Simulation summary

AsCr<sub>4</sub>LiO<sub>8</sub> (I-4m2) / DFT-PBEsol / cell volume V (28 atoms) 290.9 Å³
S<sub>4</sub>SeZn<sub>5</sub> (I-4m2) / DFT (r2SCAN) / unit cell volume 403.4 Å³ / number of formula units Z 2
Li<sub>2</sub>NbO<sub>6</sub>Ta (R3) / SevenNet-0 (machine-learned potential) / volume of the unit cell (hexagonal axes) 329.7 Å³ / number of formula units Z 3
MoNbCN (Pm) / DFT (r2SCAN) / conventional cell volume (8 atoms) 85.20 Å³
Gd4BiSbC4 (P4/mmm) / DFT-PBEsol / unit-cell volume (Z = 1) 198.1 Å³
InBi (Fm-3m) / WC / cell volume V 239.8 Å³ / number of formula units Z 4
CW<sub>2</sub> (I4/mcm) / MACE-MPA-0 (machine-learned potential) / cell volume 142.9 Å³ / number of formula units Z 4
Al<sub>6</sub>Ba<sub>2</sub>GaPd (R-3m) / DFT (r2SCAN) / unit cell volume (hexagonal axes, Z = 3) 711.6 Å³ / volume per atom 23.72 Å³
CsHgPrSe<sub>3</sub> (Cmcm) / HSEsol / cell volume V (Z = 4) 776.2 Å³
Co<sub>2</sub>La<sub>2</sub>Mg<sub>3</sub> (C2/m) / DFT (r2SCAN) / unit cell volume (Z = 2) 329.0 Å³ / volume per atom 23.50 Å³
Cd<sub>2</sub>Gd<sub>2</sub>Ge<sub>4</sub>NiPt (C222) / SevenNet-l3i5 (machine-learned potential) / volume of the unit cell 393.1 Å³ / number of formula units Z 2
GeMg<sub>3</sub> (P6<sub>3</sub>/m) / PET-OMat-S (machine-learned potential) / cell volume V 168.3 Å³ / number of atoms in the cell 8